Crystal & Symmetry & Functional & r2SCAN plasma frequency [eV] \\
\hline
ZrIrSi & Pnma & the bands' velocities (r2SCAN, with PBEsol's spin-orbit correction) & 2.71 \\